Calculated properties

| Crystal | Space group | Functional | Result |
|---|---|---|---|
| orthorhombic PdYb3 | Pnma, #62 | r2SCAN | enthalpy of formation -0.52 eV per atom |
| triclinic Cu3BrF4 | P-1, #2 | r2SCAN+U | formation energy relative to the convex hull 87 meV per atom; mass density 5.00 g/cm³ |
| C8H16N4S2 | C2/c | r2SCAN+rVV10 shifted to the HSE06 gap | long-wavelength limit of the optical refractive index n∞ 1.76; high-frequency relative permittivity 3.11; refractive index n (λ = 589 nm) 1.82; long-wavelength refractive-index anisotropy 0.254; birefringence (λ = 589 nm) 0.318; energy at which direct absorption first reaches 1 per micrometre 2.70 eV |
| orthorhombic Y3SiSe2 | Immm, #71 | r2SCAN | principal EFG component Vzz at the Si site 0.98 ×10²¹ V/m²; Si quadrupolar asymmetry parameter ηQ 0.37; principal EFG component Vzz at the Se site -2.22 ×10²¹ V/m²; Se quadrupolar asymmetry parameter ηQ 0.23 |
| spinel CdCr2Se4 | Fd-3m | r2SCAN0 | enthalpy of formation -0.98 eV per atom |
| cubic cesium tin iodide | Pm-3m, #221 | r2SCAN+rVV10 | bulk modulus 19 GPa |
| monoclinic BeKP | C2/m, #12 | r2SCAN | electron effective mass along b 0.45 m_0; effective electron mass at 16° to the [101] direction 1.5 m_0; effective electron mass at 24° to the [10−1] direction 5.1 m_0 |
| trigonal Mg2BaSb2 | P-3m1, #164 | r2SCAN+rVV10 | me* in the ab plane 0.26 m_0; effective electron mass in the c direction 1.7 m_0 |